Calculated properties

Nb₃V₃Mo₆Si₄ in P1 was studied in PET-MAD-S 1.6 (machine-learned potential), where its conventional cell volume (Z = 1) equals 233.1 Å³.
SrCa3SiGe in Cm was studied in r²SCAN, where its cell volume equals 1400 Å³ and its number of formula units Z equals 8.